Computed values

ScGaI4 (C2/m) | r2SCAN+rVV10 shifted to the HSE06 gap | index of refraction at 589 nm approximately perpendicular to the bc-plane 2.41 | n (E ∥ b, λ = 589 nm) 2.90 | refractive index (589 nm, 3° from c) 3.58